r2SCAN+U predicts that Rb3Ag2PuCl9 (space group C2/m) has a maximum ρλ over the transport axes of 223 ×10⁻¹⁶ Ω m² and a transport spin polarisation of 96 %.

r2SCAN predicts that WMoCr2 (space group Fm-3m) has a total magnetic moment per atom of 0.07 μB/atom.